Q: What does r²SCAN with HSE06 band edges give for TaN on F-terminated diamond(001) (remark: this method failed its lab check)?
A: The electron injection barrier is 0.37 eV and the hole injection barrier is 4.92 eV.